Calculated properties

Calculations on SnSbAs2 (space group Cm) with r2SCAN+rVV10 yield an interband ε2 (0.5 eV) of 68, an interband ε2 (0.75 eV) of 19, an interband ε2 (1 eV) of 9.1, an interband ε2 (1.25 eV) of 16, an interband ε2 (1.5 eV) of 40 and an interband ε2 (2 eV) of 34.
Calculations on Li6AgCd2 (space group R-3m) with the RPA on formation and cohesion (on r2SCAN's orbitals) yield a cohesive energy by the RPA of 1.63 eV per atom and a formation energy by the RPA of -0.14 eV per atom.
With r2SCAN shifted to the HSE06 gap, we obtain for YCu2O4 (space group I41/a) a calculated onset above band gap of 0.05 eV, an onset of direct absorption at 10 per μm of 1.95 eV, a direct absorption at 589 nm of 14 per μm and an efficiency of an ideal solar cell 0.5 μm thick by direct absorption of 20.8 %.
Calculations on FeRhPt (space group Cmcm) with DFT (r2SCAN) yield a field gradient Vzz (Fe) of 2.41 ×10²¹ V/m² and a field gradient Vzz (Rh) of -1.64 ×10²¹ V/m².
With r2SCAN shifted to the HSE06 gap with spin–orbit coupling, we obtain for Zr2Pd2AlBi (space group I-42d) a refractive index at 589 nm (across c) of 5.14 and a refractive index at 589 nm (along c) of 5.47.
Calculations on B2 HfRu (space group Pm-3m) with PBEsol with spin–orbit coupling yield a highest phonon energy of 27 meV.
With DFT (r2SCAN), we obtain for Sr2Pt4Al3Si (space group P-4m2) an absorption of a small sphere in water (400 to 700 nm) of 27 μm²/μm³ and an absorption of a small sphere in water (700 to 1350 nm) of 5.1 μm²/μm³.
Calculations on an ultrathin sheet of Hf3TiS4Se4 (space group Pm) (1-layer slab) with SevenNet-0+D3(BJ) (machine-learned potential) yield a cleavage energy of 0.45 J/m2.
With r2SCAN+rVV10 with HSE06 band edges, we obtain for interstitial H in AgMgGaSe3 (space group Cm) (in the growth that favours it most) a formation energy with Fermi level at valence band top (charge +1) of 0.80 eV and a formation energy with Fermi level at valence band top (charge -1) of 2.70 eV.
Calculations on AgAlCr4S8 (space group F-43m) with r2SCAN and PBEsol+U yield a strongest infrared line of 397 cm-1, a strongest infrared line's intensity of 1983 km/mol, a total infrared intensity of 4216 km/mol and a highest polar longitudinal frequency of 419 cm-1.
With DFT (r2SCAN), we obtain for Ba4BiAsO (space group I4mm) a refractive indices for light polarised (across c) of 2.885 and a refractive indices for light polarised (along c) of 2.804.
Calculations on interstitial C in a-Al2HfO5 with hybrid DFT (HSE06) (remark: this method failed its lab check; a learned potential made the glass; often metastable) yield a standard deviation over sites of the transition level above valence band (+1/0) of 0.49 eV and a standard deviation over sites of the transition level above valence band (+1/-1) of 0.26 eV.
Calculations on the (10-10) SrAl12O19 surface (space group P63/mmc) (Sr (out of SrAl6O2) termination above O, a half layer of O, Al6O2 (out of SrAl6O2) and 2 O) with DFT (r2SCAN) yield an outer atoms move out from slab middle (Sr) of -0.05 Å.
With r2SCAN+rVV10, we obtain for PdBi4 (space group P4/nbm) a bulk modulus of 64 GPa.
With DFT (r2SCAN), we obtain for V5Cr4Fe (space group P4/mmm) a resistivity times mean free path along worst axis of 13.8 ×10⁻¹⁶ Ω m² and a spin polarisation of current of -33 %.
With hybrid DFT (HSE06), we obtain for cubic BAs an assured density-of-states mass of the holes in HSE06 of 0.55 mₑ.